Au(111)/HfSiO₄(100) was studied in r²SCAN+rVV10 with HSE06 band edges, where its Schottky barrier to the conduction band equals 3.01 eV.
Within r²SCAN with HSE06 band edges, the C₄₉-TiSi₂/BP(110) interface (remark: this method failed a lab check: a barrier's change between two contacts on one III–V crystal; this method failed a lab check: a barrier's change between two nitrides or other such compounds on Si or Ge) is found to have a Schottky barrier to the conduction band of 1.17 eV and a Schottky barrier to the valence band of 0.780 eV.
Within r²SCAN with HSE06 band edges, the VNi₂/SiGe(110) interface (remark: this method failed its lab check) is found to have a Schottky barrier to the conduction band of 0.71 eV and a Schottky barrier to the valence band of 0.32 eV.
P-421c Pd4Se(100) on P41212 MgAs4(101) was studied in r²SCAN+rVV10 with HSE06 band edges (remark: this method failed a lab check: a barrier's change between two metals on one substrate), where its Schottky barrier to the conduction band equals 0.72 eV and its Schottky barrier to the valence band equals 0.68 eV.